[HSE06] Cu₂F₂H₃KO₈P₂ (space group C2/m, monoclinic): calculated band gap = 4.22 eV
[r2SCAN] Co₂Ge₂Sm (space group I4/mmm, tetragonal): single-crystal elastic constant C11 = 213 GPa, single-crystal elastic constant C12 = 54.1 GPa, single-crystal elastic constant C13 = 85.1 GPa, single-crystal elastic constant C33 = 191 GPa, single-crystal elastic constant C44 = 82.7 GPa, single-crystal elastic constant C66 = 76.5 GPa
[GLLB-SC] Pt₃Si₃Ti₂Zr (space group P3m1, trigonal), (0001) biaxial strain, ε_∥ = +2%, ε_⊥ = 0: calculated direct gap E_g,dir = 2.044 eV
[r2SCAN+rVV10] PtS₁₀W₄ (space group C2/m, monoclinic): avg. NN distance at the W site (6 neighbors) = 2.442 Å
[r2SCAN+rVV10] BaCa₃Te₄ (space group P6₃/mmc, hexagonal): average Ba Bader charge = 1.37 e, average Ca Bader charge = 1.48 e, average Te Bader charge = -1.45 e
[r2SCAN] Cu₃MgY₂ (space group P-3m1, trigonal): density of states at the Fermi level = 0.63 per eV per atom
[r2SCAN+rVV10] AsSe₆Y₃ (space group Cmc2₁, orthorhombic): a-axis hole effective mass = 1.0 m0, c-axis hole effective mass = 1.3 m0, hole eff. mass (b direction) = 4.2 m0
[r2SCAN+rVV10] CsO₂PS (space group P-1, triclinic): phonon cutoff frequency = 1239 cm-1, highest LO phonon frequency at Γ = 1239 cm-1, mean vibrational frequency = 369 cm-1, Debye temperature from the mean phonon frequency = 707 K, largest gap in the vibrational density of states (VDOS) = 243 cm-1, zero-point energy (ZPE) = 68.5 meV per atom
[r2SCAN] Al₄GaPd₃Y₂ (space group P-4m2, tetragonal): ρλ along the worst axis = 30.6 ×10⁻¹⁶ Ω m²
[r2SCAN] double perovskite Ba₂ErO₆Ru: one-dimensional r.m.s. amplitude of vibration of barium atoms at 0 K = 0.037 Å, one-dimensional r.m.s. amplitude of vibration of erbium atoms at 0 K = 0.028 Å, one-dimensional r.m.s. amplitude of vibration of ruthenium atoms at 0 K = 0.028 Å, one-dimensional r.m.s. amplitude of vibration of oxygen atoms at 0 K = 0.060 Å
[HSEsol] Y2IrAl3 (space group P63/mmc), Ca substituting for Y, 1 in 12: N(E) within ~0.4 eV of E_F = 0.281 states/eV per atom
[r2SCAN+rVV10] GeScTe₃ (space group P2₁/m, monoclinic): single-crystal elastic constant C44 = 2.3 GPa, single-crystal elastic constant C55 = 10.1 GPa, single-crystal elastic constant C66 = 18.0 GPa, single-crystal elastic constant C15 = 0.4 GPa, single-crystal elastic constant C25 = 2.0 GPa, single-crystal elastic constant C35 = 3.0 GPa
[r2SCAN shifted to the HSE06 gap] La₂O₅Zr (space group Pnma, orthorhombic): refractive index along the a axis at 589 nm = 2.04, refractive index n along [010] at λ = 589 nm = 2.05, refractive index along the c axis at 589 nm = 2.03
[r2SCAN] Gd₃O₇Os (space group Amm2, orthorhombic), osmium-189 Mössbauer spectra: Os isomer shift relative to a ¹⁸⁹Ir source = -0.14 mm/s
[r2SCAN] IrZn (space group C2/m, monoclinic): Ir 5d contribution to N(E_F) in states per eV per Ir atom = 0.34, Zn 3d contribution to N(E_F) in states per eV per Zn atom = 0.010
[r2SCAN] N₆OP₄ (space group Pnnm, orthorhombic): B_0 = 165 GPa